First-principles data

## Ag2Zr(SeO3)2F2(010) surface [Cmce, No. 64], top layer AgO, then Se
r2SCAN meta-GGA results
out-of-plane displacement of outer oxygen atoms (positive away from the slab centre): 0.00 Å
out-of-plane displacement of outer silver atoms (positive away from the slab centre): 0.05 Å

## BN(010) surface [Fmm2, No. 42], top layer BN, then BN
r²SCAN+rVV10 results
out-of-plane displacement of outer nitrogen atoms (positive away from the slab centre): 0.02 Å
out-of-plane displacement of outer boron atoms (positive away from the slab centre): 0.02 Å

## SrV4O8 [C2/m], (11-2) surface, ending in 2 O over 2 V
r2SCAN meta-GGA results
out-of-plane displacement of outer oxygen atoms (positive away from the slab centre): -0.12 Å

## BaLa2Ta2N6 [I4/mmm], (103) surface, ending in N over La and N
r2SCAN meta-GGA results
out-of-plane displacement of outer nitrogen atoms (positive away from the slab centre): -0.50 Å

## Ca2InRhO6(010) surface [P21/c, No. 14], top layer O, then O
r2SCAN meta-GGA results
out-of-plane displacement of outer oxygen atoms (positive away from the slab centre): -0.17 Å

## WC-type MoN(0001) surface, top layer a half-occupied layer of N, then Mo
r2SCAN meta-GGA results
out-of-plane displacement of outer nitrogen atoms (positive away from the slab centre): -0.29 Å

## Nb4Co4Si7(100) surface [I4/mmm, No. 139], top layer 2 Si, then Si
r2SCAN meta-GGA results
out-of-plane displacement of outer silicon atoms (positive away from the slab centre): 0.01 Å

## BaPtO3(21-30) surface [P63mc, No. 186], top layer O, then O, Ba and O
r2SCAN meta-GGA results
out-of-plane displacement of outer oxygen atoms (positive away from the slab centre): -0.13 Å

## CsB9H14 [P-1], (010) surface, ending in H over BH2
r2SCAN meta-GGA results
out-of-plane displacement of outer hydrogen atoms (positive away from the slab centre): 0.05 Å

## rhombohedral BaBiO3(11-20) surface [R-3, No. 148], top layer O, then O and O
r2SCAN meta-GGA results
out-of-plane displacement of outer oxygen atoms (positive away from the slab centre): -0.51 Å

## hcp Ni [P63/mmc], (10-11) surface, ending in Ni over Ni
r2SCAN meta-GGA results
out-of-plane displacement of outer nickel atoms (positive away from the slab centre): -0.05 Å

## Ba5SrAu5 [C2/m], (001) surface, ending in half a plane of Ba over BaAu
r2SCAN meta-GGA results
out-of-plane displacement of outer barium atoms (positive away from the slab centre): -0.18 Å

## Cd3ZnO4(010) surface [Pmn21, No. 31], top layer O, then CdZnO
r2SCAN meta-GGA results
out-of-plane displacement of outer oxygen atoms (positive away from the slab centre): -0.04 Å

## La2O2Te(103) surface [I4/mmm, No. 139], top layer O, then La2Te
r2SCAN meta-GGA results
out-of-plane displacement of outer oxygen atoms (positive away from the slab centre): -0.10 Å

## δ-Y2S3 [P21/m], (10-2) surface, ending in S over S and 2 S
r2SCAN meta-GGA results
out-of-plane displacement of outer sulfur atoms (positive away from the slab centre): -0.34 Å

## Pt3CuAg2(10-11) surface [P-3m1, No. 164], top layer a half-occupied layer of Pt, then Ag, Pt and Cu
r2SCAN meta-GGA results
out-of-plane displacement of outer platinum atoms (positive away from the slab centre): -0.23 Å

## MnSnVF6 [P-31c], (10-10) surface, ending in Mn (out of MnV) over half a plane of F, half a plane of F, V (out of MnV) and Sn2F4
r²SCAN+U results
out-of-plane displacement of outer manganese atoms (positive away from the slab centre): -0.46 Å

## Eu4As2O(101) surface [I4/mmm, No. 139], top layer a half-occupied layer of EuO, then Eu
r²SCAN+rVV10 results
out-of-plane displacement of outer europium atoms (positive away from the slab centre): 0.12 Å
out-of-plane displacement of outer oxygen atoms (positive away from the slab centre): -0.14 Å

## Ti2ON(110) surface [P4/mmm, No. 123], top layer Ti2ON, then Ti2ON
r2SCAN meta-GGA results
out-of-plane displacement of outer titanium atoms (positive away from the slab centre): -0.14 Å
out-of-plane displacement of outer oxygen atoms (positive away from the slab centre): 0.12 Å
out-of-plane displacement of outer nitrogen atoms (positive away from the slab centre): 0.13 Å

## α-Zr2O(PO4)2 [C2/m], (20-1) surface, ending in O over O and P
r2SCAN meta-GGA results
out-of-plane displacement of outer oxygen atoms (positive away from the slab centre): -0.03 Å

## GeS [Pmma], (103) surface, ending in S over Ge, S and Ge
r²SCAN+rVV10 results
out-of-plane displacement of outer sulfur atoms (positive away from the slab centre): -0.25 Å

## alpha-Ti3SiC2(10-10) surface, top layer a half-occupied layer of TiSi, then TiC
r2SCAN meta-GGA results
out-of-plane displacement of outer titanium atoms (positive away from the slab centre): -0.20 Å
out-of-plane displacement of outer silicon atoms (positive away from the slab centre): -0.19 Å

## BaAg2S2 [P-3m1], (0001) surface, ending in Ag over S
r2SCAN meta-GGA results
out-of-plane displacement of outer silver atoms (positive away from the slab centre): -0.31 Å

## zircon-type TbCrO4(110) surface, top layer 2 O, then TbCr, pattern: 1 of 2 that end so
r2SCAN meta-GGA results
out-of-plane displacement of outer oxygen atoms (positive away from the slab centre): 0.05 Å